First-principles data

* orthorhombic NaNd12Te14 (space group Pmm2, no. 25): r2SCAN+rVV10 volume 33.5 Å³ per atom
* TaNb2Sb (space group P42/mmc): r²SCAN states at the Fermi level 0.33 per eV per atom